Computed values

r2SCAN meta-GGA gives AgI2O5F in Pc a conventional cell volume (Z = 2) of 299.5 Å³ and a volume per atom of 16.64 Å³.